Computed values

Within r2SCAN, SrAu4Sb (space group F-43m) is found to have an E_hull of 93 meV atom⁻¹, a cohesive energy per atom of 3.42 eV per atom, a DOS at EF of 0.36 per eV per atom, a bare electronic specific heat coefficient γ of 5.16 mJ/(mol K²), a D_calc of 12.73 g/cm³ and a ΔEf with SOC of -0.414 eV per atom.